Calculated properties

crystal	case	theory	remark	shift of the electron barrier (doped less clean) [eV]
C54-TiSi2(010)//Si(001) interface, Y on Ti site	1.35×10¹⁴ per cm²	HSE06	an idealized interface; the same calculation in r2SCAN failed its lab check	-0.03
As in place of Si at the interface of CoSi2(110) on Si(110)	0.8×10¹⁴ per cm²	r²SCAN	an idealized interface; this method failed its lab check	-0.08